DFT results

Calculations on β-Se₂Br₂ with r2SCAN+rVV10 yield a Se 4p orbital occupancy per atom of 3.9, an occupied Se 4p band center relative to the valence band maximum of -2.99 eV, a Br 4p orbital occupancy per atom of 5.2 and an occupied Br 4p band center relative to the valence band maximum of -2.41 eV.
Calculations on Li2As (space group P-62c) with r2SCAN yield an As 4s orbital occupancy per atom of 1.7, a band center ε_4s − EF of occupied As states of -10.38 eV, an As 4p orbital occupancy per atom of 4.4 and a band center ε_4p − EF of occupied As states of -2.37 eV.